According to DFT-r2SCAN, CuAl2O4 (Cm) (at 600 K) has a median mean free path of heat carriers of 10 nm, a median group speed of heat-conducting phonon modes of 3.8 km s⁻¹ and a median relaxation time of heat-carrying phonons of 2.5 ps.